First-principles data

We ran HSE on arsenic substituting for selenium (site 1 of 2) in Pb3SSe2 (space group P-1, #2) (1 in 8) and found that its calculated largest gap near EF is 0.425 eV and its calculated gap between the highest occupied and lowest unoccupied levels is 0.000 eV.